Simulation summary

PuS (plutonium monosulfide) in #166 by r2SCAN meta-GGA → field gradient Vzz (S) -0.08 ×10²¹ V/m², field gradient's asymmetry (S) 0.00, quadrupole coupling size (S) 0.130 MHz, highest NQR line (S) 0.065 MHz
Rb4(O2)3 (rubidium sesquioxide) in #1 by r2SCAN meta-GGA → magnetisation 0.12 T, spin polarisation at Fermi level -100 %
Ca2Ni3As4 in #99, Pb at the As position (PbAs) (5-fold site), 1 in 16 by r2SCAN meta-GGA → density of states within about 0.4 eV of the Fermi level 0.486 states/eV per atom
Y2Cu7Al12 in #147 by r2SCAN meta-GGA → absorption of a small sphere in water (400 to 700 nm) 11 μm²/μm³, absorption of a small sphere in water (700 to 1350 nm) 3.4 μm²/μm³
C7H5ClN2O2 in P-1 by r2SCAN+rVV10 → bulk modulus 12 GPa
ordered Rb0.75K0.25Br in #65 by r2SCAN+rVV10 → electron density of states mass 0.38 m_e, effective density of conduction states at 300 K 5.9e+18 per cm³, distance to the next conduction band 1.07 eV, hole mass 3.1 m_e, hole density of states mass 6.4 m_e, effective density of valence states at 300 K 4e+20 per cm³
amorphous ZnO-SnO2 (33 mol% SnO2, balance ZnO) by r2SCAN+rVV10 (remark: a learned potential made the glass; this method failed its lab check; its conductivities tend to be low) → Allen-Feldman thermal conductivity (600 K) 0.916 W/(m K)
CuAgSn6 in #148 by HSE06 hybrid DFT → calculated band gap 0.00 eV
MnSc2ZrS6 in #146 by r2SCAN meta-GGA → bulk modulus 83 GPa
V6Mo5Fe in #71 by r2SCAN meta-GGA → field gradient Vzz (Fe) -0.32 ×10²¹ V/m², field gradient's asymmetry (Fe) 0.95
Ca3Ni7B2 in R-3m by r2SCAN meta-GGA → shear modulus 59 GPa, Young's modulus 151 GPa
CuInSeS in #9, Mg at the In position (MgIn), in the growth that favours it most by r2SCAN with HSE06 band edges → formation energy with Fermi level at valence band top (charge 0) 0.91 eV, formation energy with Fermi level at valence band top (charge -1) 0.96 eV
InTe (111)/TiTe2 (0001) by r2SCAN+rVV10 → work of separation 0.44 J/m², shortest distance across 3.00 Å, contact potential -0.90 eV
YTaC2 in #62 by r2SCAN meta-GGA → absorption of a small sphere in water (400 to 700 nm) 15 μm²/μm³, absorption of a small sphere in water (700 to 1350 nm) 6.1 μm²/μm³
Pt(IO3)4 in #2 by r2SCAN+rVV10 shifted to the HSE06 gap → refractive index at 589 nm (at 21° from a) 2.20, refractive index at 589 nm (at 24° from b) 2.36, refractive index at 589 nm (at 31° from c) 2.39
SrZn2Ti2O7 in #44 by r2SCAN meta-GGA → field gradient Vzz (Sr) 3.59 ×10²¹ V/m², field gradient's asymmetry (Sr) 0.21, quadrupole coupling size (Sr) 26.5 MHz, highest NQR line (Sr) 4.40 MHz, field gradient Vzz (Zn) -4.46 ×10²¹ V/m², field gradient's asymmetry (Zn) 0.84
WSe2 (tungsten diselenide) in #186 by r2SCAN and r2SCAN+rVV10 (remark: signs depend on the cell's orientation) → ions' part of the Pockels coefficient (r33) -0.01 pm/V, ions' part of the Pockels coefficient (r51) 0.00 pm/V, ions' part of the Pockels coefficient (r13) 0.00 pm/V
NiCrO4·H2O in #15 by r2SCAN+U → hole mass (along b) 1.8 m_e, hole mass (at 5° from a) 2.9 m_e, hole mass (at 5° from the normal to the ab plane) 11 m_e
AgInS2 in Fd-3m by r2SCAN meta-GGA → formation energy -0.53 eV/atom
ZrPdSb in #62 by r2SCAN meta-GGA → field gradient Vzz (Zr) -4.44 ×10²¹ V/m², field gradient's asymmetry (Zr) 0.58, quadrupole coupling size (Zr) 18.9 MHz, highest NQR line (Zr) 5.35 MHz, field gradient Vzz (Pd) -1.88 ×10²¹ V/m², field gradient's asymmetry (Pd) 0.56
SrCu2O2 in #141 by PBE0 → static dielectric constant 13.7
Y3CuZn2 in P4/mmm, (101) surface, 6.6 Å film by r2SCAN+D3(BJ)-ATM → surface energy 1.48 J/m2
Na2MnF4 in #55 by HSE06 hybrid DFT → sizes of the largest moments within atomic spheres (Mn) 4.24 μB
Cd3BeS4 in I-42m by r2SCAN meta-GGA (remark: signs depend on the cell's orientation) → electrons' part of the Pockels coefficient (r41) 1.60 pm/V, electrons' part of the Pockels coefficient (r63) 1.57 pm/V
RhAg3Zn4(110) surface in #123, 6.5 Å film by r2SCAN meta-GGA → work function 4.53 eV
spinel cadmium aluminum selenide by r2SCAN meta-GGA → shear modulus 28.8 GPa, Young's modulus 76.1 GPa
Sc10In3Sb3 in #189 by r2SCAN meta-GGA → resistivity times mean free path along worst axis 75.2 ×10⁻¹⁶ Ω m², spin polarisation of current 13 %
Mn3FeAs2 in P4mm by r2SCAN meta-GGA → largest atomic moment 3.87 μB, magnetisation 0.78 T, size of the spin polarisation at Fermi level 29 %, lead of parallel spins over the best other order -67.8 meV per magnetic atom
AgMnO4 (silver permanganate) in #14, Mo at the Mn position (MoMn) by r2SCAN with HSE06 band edges → unpaired electrons (charge 0) 1, unpaired electrons (charge -1) 0.00
Y2ThSi4 in #71 by r2SCAN meta-GGA → plasma frequency 3.57 eV, rms Fermi velocity 5.45 ×10⁵ m/s, resistivity times mean free path 22.2 ×10⁻¹⁶ Ω m², lowest plasma frequency 2.93 eV, highest plasma frequency 4.46 eV, resistivity times mean free path along best axis 14.1 ×10⁻¹⁶ Ω m²
LaYNi2P2 in #164 by r2SCAN meta-GGA (remark: metallic, and in good metals electrons carry most of the heat) → bulk over shear modulus 2.09, longitudinal sound speed 5.66 km/s, transverse sound speed 3.06 km/s, mean sound speed 3.41 km/s, Debye temperature 388 K, minimum lattice thermal conductivity 0.96 W/(m K)
W2Mo in #63 by r2SCAN meta-GGA → calculated band gap 0.00 eV